Simulation summary

We ran rev-vdW-DF2 on Bi2SeS2 [Pnma] and found that its unit cell volume (Z = 4) is 554.0 Å³.

We ran B3LYP on Ag2ZnSiSTe3 [Cm] and found that its unit cell volume (16 atoms) is 468.3 Å³.

When In4SeS4 [Cm] is calculated with r2SCAN+rVV10, the unit cell volume is 446.9 Å³ and the number of atoms in the cell is 18.

We ran PET-OMat-S (machine-learned potential) on GeScSbS4 [I-4m2] and found that its unit cell volume (Z = 2) is 311.5 Å³.

When KPbMoF6 [P-31c] is calculated with r2SCAN+U, the cell volume V is 325.6 Å³ and the number of formula units Z is 2.

When baddeleyite-type TiO2 [P21/c] is calculated with MACE-MPA-0+D3(BJ) (machine-learned potential), the volume of the unit cell (Z = 4) is 116.1 Å³.

We ran DFT-r2SCAN on AgCuHgGeS4 [I-4] and found that its volume of the conventional unit cell is 343.0 Å³ and its number of atoms in the cell is 16.

We ran DFT-PBEsol on LuAgSn [P63mc] and found that its unit cell volume is 132.4 Å³ and its number of atoms in the cell is 6.

We ran DFT-r2SCAN on VRu4Ge3 [Im-3m] and found that its volume of the conventional unit cell is 215.4 Å³ and its number of atoms in the cell is 16.

We ran DFT-r2SCAN on rock-salt ZnS and found that its unit cell volume is 129.8 Å³ and its number of formula units Z is 4.

We ran DFT-r2SCAN on Ga2RuO6 [P321] and found that its unit cell volume (27 atoms) is 271.6 Å³.

We ran DFT-HSE06 on Ba3TiO5 [P4/ncc] and found that its volume of the conventional unit cell (36 atoms) is 653.4 Å³.

We ran DFT-r2SCAN on ThTc2 [Fd-3m] and found that its unit-cell volume is 465.1 Å³ and its number of atoms in the cell is 24.

We ran DFT-PBEsol on YGa4N5 [R-3m] and found that its cell volume (hexagonal axes) is 311.8 Å³ and its number of atoms in the cell is 30.

When ordered Cs0.75Li0.25F [Pm-3m] is calculated with optB88-vdW, the unit-cell volume is 202.2 Å³ and the number of atoms in the cell is 8.

When SrAg2AlGe [C2] is calculated with PET-MAD-S 1.6 (machine-learned potential), the conventional cell volume (10 atoms) is 217.2 Å³.